Computed values

MnVO(PO4) (P-1)
functional: r2SCAN+U
energy offset ΔE to the next same-spin valence band: 0.00 eV